* ST12 germanium, +1% (001) biaxial strain: MS0 calculated band gap E$_{g}$ 0.57 eV